Calculated properties

At the r2SCAN meta-GGA level, Y₂Ga₉Sn (P4/mmm, no. 123) shows an electrons per atom (filled shells, Y 4d) of 2.4, a band centre from the Fermi level (filled shells, Y 4d) of -2.73 eV, an electrons per atom (filled shells, Ga 4s) of 1.2, a band centre from the Fermi level (filled shells, Ga 4s) of -5.70 eV, an electrons per atom (filled shells, Ga 4p) of 1.9 and a band centre from the Fermi level (filled shells, Ga 4p) of -3.55 eV.
At the r2SCAN meta-GGA level, MgVNi₂ (P4/mmm, no. 123) shows an electrons per atom (filled shells, V 3d) of 4.0, a band centre from the Fermi level (filled shells, V 3d) of -2.56 eV, an electrons per atom (filled shells, Ni 3d) of 8.9 and a band centre from the Fermi level (filled shells, Ni 3d) of -2.30 eV.
According to r²SCAN+U, perovskite potassium trifluorocobaltate(II) (Pm3̄m, no. 221) has an electrons per atom (filled shells, K 3p) of 6.0, a band centre from the valence band top (filled shells, K 3p) of -11.80 eV, an electrons per atom (filled shells, Co 3d) of 7.1, a band centre from the valence band top (filled shells, Co 3d) of -2.15 eV, an electrons per atom (filled shells, F 2p) of 5.8 and a band centre from the valence band top (filled shells, F 2p) of -3.82 eV.
According to r²SCAN+rVV10, CuSbTe (Pnma, no. 62) has an electrons per atom (filled shells, Cu 3d) of 9.8, a band centre from the Fermi level (filled shells, Cu 3d) of -3.10 eV, an electrons per atom (filled shells, Sb 5s) of 1.8, a band centre from the Fermi level (filled shells, Sb 5s) of -10.12 eV, an electrons per atom (filled shells, Sb 5p) of 3.2 and a band centre from the Fermi level (filled shells, Sb 5p) of -4.02 eV.
At the r2SCAN meta-GGA level, ScNi2Ge2Si (I4/mmm) shows an electrons per atom (filled shells, Sc 3d) of 1.9, a band centre from the Fermi level (filled shells, Sc 3d) of -2.18 eV, an electrons per atom (filled shells, Ni 3d) of 8.9, a band centre from the Fermi level (filled shells, Ni 3d) of -2.54 eV, an electrons per atom (filled shells, Ge 4s) of 1.4 and a band centre from the Fermi level (filled shells, Ge 4s) of -9.18 eV.
At the r²SCAN+rVV10 level, Gd₂PCl₂ (P3̄m1, no. 164) shows an electrons per atom (filled shells, Cl 3p) of 5.4 and a band centre from the Fermi level (filled shells, Cl 3p) of -5.62 eV.
At the r2SCAN meta-GGA level, Hf₄Co₄Si₇ (I4/mmm, no. 139) shows an electrons per atom (filled shells, Hf 5d) of 3.3, a band centre from the Fermi level (filled shells, Hf 5d) of -2.98 eV, an electrons per atom (filled shells, Co 3d) of 8.0, a band centre from the Fermi level (filled shells, Co 3d) of -2.30 eV, an electrons per atom (filled shells, Si 3p) of 2.9 and a band centre from the Fermi level (filled shells, Si 3p) of -4.40 eV.
According to r2SCAN meta-GGA, Pd12CuAu3 (P4/mmm) has an electrons per atom (filled shells, Pd 4d) of 9.3, a band centre from the Fermi level (filled shells, Pd 4d) of -2.35 eV, an electrons per atom (filled shells, Cu 3d) of 9.8, a band centre from the Fermi level (filled shells, Cu 3d) of -1.89 eV, an electrons per atom (filled shells, Au 5d) of 9.7 and a band centre from the Fermi level (filled shells, Au 5d) of -3.96 eV.
At the r2SCAN meta-GGA level, LuNi2Al3 (P6/mmm) shows an electrons per atom (filled shells, Lu 5d) of 2.2, a band centre from the Fermi level (filled shells, Lu 5d) of -2.80 eV, an electrons per atom (filled shells, Lu 4f) of 14, a band centre from the Fermi level (filled shells, Lu 4f) of -4.88 eV, an electrons per atom (filled shells, Ni 3d) of 8.9 and a band centre from the Fermi level (filled shells, Ni 3d) of -2.31 eV.
According to r²SCAN+rVV10, TlSnPS₄ (Pna2₁, no. 33) has an electrons per atom (filled shells, P 3p) of 2.8, an electrons per atom (filled shells, S 3p) of 4.5 and a band centre from the valence band top (filled shells, S 3p) of -2.86 eV.
At the r2SCAN meta-GGA level, RbTlBe2F6 (Imma) shows an electrons per atom (filled shells, F 2p) of 5.6 and a band centre from the valence band top (filled shells, F 2p) of -2.84 eV.
According to r2SCAN meta-GGA, Ba2PtZn3Ga4 (P-4m2) has an electrons per atom (filled shells, Ba 5p) of 6.0, a band centre from the Fermi level (filled shells, Ba 5p) of -13.40 eV, an electrons per atom (filled shells, Pt 5d) of 9.1, a band centre from the Fermi level (filled shells, Pt 5d) of -3.26 eV, an electrons per atom (filled shells, Zn 3d) of 10 and a band centre from the Fermi level (filled shells, Zn 3d) of -7.39 eV.